| crystal | space group | theory | result |
|---|---|---|---|
| gamma-ZrH | - | r²SCAN | cell volume (Z = 2) 52.47 Å³; volume per atom 13.12 Å³ |
| cattierite (CoS2) | - | r²SCAN+D4 | cell volume 166.7 Å³; number of atoms in the cell 12 |
| Y4Zr3O12 | P1 | r²SCAN | cell volume (Z = 1) 250.4 Å³ |
| RuOs3Si4 | No. 229 | r²SCAN | cell volume 201.3 Å³; number of atoms in the cell 16 |
| Hf2TiN | P63/mmc | HSE | cell volume (Z = 2) 129.3 Å³ |
| Cr3GaO | No. 221 | GGA-PBEsol | cell volume 54.19 Å³; number of formula units Z 1 |
| RbNbWO6 | No. 3 | r²SCAN | cell volume (Z = 5) 621.9 Å³; volume per atom 13.82 Å³ |
| ordered CdHf0.5Zr0.5O3 | No. 146 | GGA-PBE | cell volume (hexagonal axes) 408.9 Å³; number of atoms in the cell 30 |
| Ta4WNi2Os | No. 99 | GGA-PBE | cell volume (8 atoms) 124.6 Å³ |
| B2NP | No. 160 | GGA-PBEsol | cell volume (hexagonal axes, Z = 3) 104.5 Å³ |
| Y2Ru | No. 62 | r²SCAN | cell volume (12 atoms) 289.0 Å³ |
| Cs8O3Cl2 | No. 12 | r²SCAN+rVV10 | cell volume 981.8 Å³; number of atoms in the cell 26 |
| AuSn4Se2S | P2/m | r²SCAN+rVV10 | cell volume (8 atoms) 195.2 Å³ |
| Ba2La2Sb3 | I213 | r²SCAN+rVV10 | cell volume 1006 Å³; number of formula units Z 4; volume per atom 35.92 Å³ |
| Tl2PtI2Cl4 | No. 139 | r²SCAN+rVV10 | cell volume (18 atoms) 526.3 Å³ |
| Mo8Ga41 | No. 148 | r²SCAN | cell volume (hexagonal axes, Z = 3) 2542 Å³ |
| KCu3O2 | P-3m1 | r²SCAN | cell volume 109.3 Å³; number of formula units Z 1; volume per atom 18.21 Å³ |
| Ag2PdF4 | No. 139 | r²SCAN | cell volume (14 atoms) 209.9 Å³ |
| AgSbSe3 | No. 63 | PET-OMat-S (machine-learned potential) | cell volume (20 atoms) 510.7 Å³ |
| Mn2SeS | No. 26 | r²SCAN+rVV10 | cell volume 182.2 Å³; number of formula units Z 2; volume per atom 22.77 Å³ |
| Hf2GaC | No. 160 | GGA-PBEsol | cell volume (hexagonal axes, 12 atoms) 191.4 Å³; volume per atom 15.95 Å³ |
| Na4Br3Cl | Pm-3m | PET-MAD-S 1.6 (machine-learned potential) | cell volume 202.4 Å³; number of formula units Z 1 |
| HfTiN2 | P4/mmm | GGA-PBE | cell volume (4 atoms) 42.86 Å³ |
| Cr2Pt4NiPd | No. 139 | SevenNet-l3i5 (machine-learned potential) | cell volume 229.6 Å³; number of formula units Z 2; volume per atom 14.35 Å³ |
| Cu2InGaS4 | I-4 | GAM | cell volume 340.9 Å³; number of atoms in the cell 16 |
| PtBiSn6 | R-3 | GGA-PBEsol | cell volume (hexagonal axes, Z = 3) 638.4 Å³ |
| Mg2Co | P6222 | MACE-MPA-0 (machine-learned potential) | cell volume 309.0 Å³; number of atoms in the cell 18; volume per atom 17.17 Å³ |
| ordered In0.5Al0.5Bi | No. 129 | r²SCAN+rVV10 | cell volume 236.2 Å³; number of atoms in the cell 8 |
| BaIrIn6 | No. 123 | r²SCAN | cell volume (8 atoms) 210.1 Å³ |
| CoPdSi2 | P4/mmm | PET-OMat-S (machine-learned potential) | cell volume (4 atoms) 49.85 Å³; volume per atom 12.46 Å³ |
| HfTaW | No. 74 | HISS+SOC | cell volume 227.5 Å³; number of atoms in the cell 12; volume per atom 18.96 Å³ |
| Au4GeAs7 | P1 | r²SCAN | cell volume 268.6 Å³; number of formula units Z 1; volume per atom 22.38 Å³ |